DFT results

## Cs2ZnBr4 (caesium tetrabromozincate) (Pnma), (100) slab, top layer Br, then Cs
r²SCAN+rVV10 results
filled surface states above valence top: 0.26 eV
tensile surface stress averaged over directions: 0.2 N/m